Calculated properties

We ran r²SCAN with HSE06 band edges on N on Se's site in Zn3GaAlSe6 [R3] (site 9b at 0.0 0.34 0.13, in the growth that favours it most) (remark: further charges may be stable) and found that its energy of defect formation with the Fermi level at the gap centre is 2.27 eV.
When Li at an interstitial site in Ga3O3(PO4) [R3m] (at the allowed chemical potentials that minimize its formation energy) is calculated with r²SCAN with HSE06 band edges, the energy of defect formation with the Fermi level at the gap centre is 0.19 eV.
We ran r²SCAN with HSE06 band edges on a Pt interstitial in Na2PtH6 [Fm-3m] (assuming phase equilibrium with the bulk decomposition products) and found that its energy of defect formation with the Fermi level at the gap centre is 1.41 eV.
When C at the As position in InAs (at the allowed chemical potentials that minimize its formation energy) is calculated with r²SCAN+rVV10 with HSE06 band edges, the energy of defect formation with the Fermi level at the gap centre is 2.67 eV.
When Te at the As position in skutterudite CoAs3 [Im-3] (at the allowed chemical potentials that minimize its formation energy) is calculated with r²SCAN with HSE06 band edges (remark: further charges may be stable), the energy of defect formation with the Fermi level at the gap centre is 1.04 eV.
When Ge at the As position in GaAs (at the allowed chemical potentials that minimize its formation energy) is calculated with r²SCAN with HSE06 band edges, the energy of defect formation with the Fermi level at the gap centre is 0.13 eV.
When Al on In's site in InAlAs2 [R3m] (in the growth that favours it most) is calculated with r²SCAN+rVV10 with HSE06 band edges, the energy of defect formation with the Fermi level at the gap centre is -0.10 eV.
When a La-on-Au antisite in La3Au3Bi4 [I-43d] (at the allowed chemical potentials that minimize its formation energy) is calculated with r²SCAN+rVV10 with HSE06 band edges, the energy of defect formation with the Fermi level at the gap centre is 4.24 eV.
When an O interstitial in sillimanite (Al2SiO5) (at the allowed chemical potentials that minimize its formation energy) is calculated with r²SCAN with HSE06 band edges, the energy of defect formation with the Fermi level at the gap centre is 2.87 eV.
We ran r²SCAN with HSE06 band edges on N at the O position in Ag2O3 [Fdd2] (16b site (0.02, 0.33, 0.12), in equilibrium with the compound's decomposition products) and found that its energy of defect formation with the Fermi level at the gap centre is 4.32 eV.
We ran r²SCAN with HSE06 band edges on Si at the Al position in Lu3Al5O12 [Ia-3d] (24d site (0.38, 0, 0.25), growth conditions most favorable to the defect) (remark: further charges may be stable) and found that its energy of defect formation with the Fermi level at the gap centre is -1.09 eV.
When interstitial O in Ca4Bi2O [I4/mmm] (in the growth that favours it most) is calculated with r²SCAN+rVV10 with HSE06 band edges (remark: further charges may be stable), the energy of defect formation with the Fermi level at the gap centre is 1.68 eV.
We ran r²SCAN+rVV10 with HSE06 band edges on H at an interstitial site in Ge4Se9 [Pca21] (at the allowed chemical potentials that minimize its formation energy) and found that its energy of defect formation with the Fermi level at the gap centre is 1.42 eV.
We ran r²SCAN with HSE06 band edges on Li on Zn's site in Cs3ZnH5 [I4/mcm] (in equilibrium with the phases into which the crystal would decompose) (remark: further charges may be stable) and found that its energy of defect formation with the Fermi level at the gap centre is 1.02 eV.
When Co at the In position in CaFe2O4-type SrIn2O4 (Wyckoff position 4c at (0.08, 0.25, 0.89), growth conditions giving the defect its lowest formation energy) is calculated with r²SCAN with HSE06 band edges (remark: further charges may be stable), the energy of defect formation with the Fermi level at the gap centre is 1.06 eV.
When an O monovacancy in SrLu2O4 [Pnma] (Wyckoff position 4c at (0.48, 0.25, 0.28), growth conditions giving the defect its lowest formation energy) is calculated with r²SCAN with HSE06 band edges (remark: further charges may be stable), the energy of defect formation with the Fermi level at the gap centre is -0.48 eV.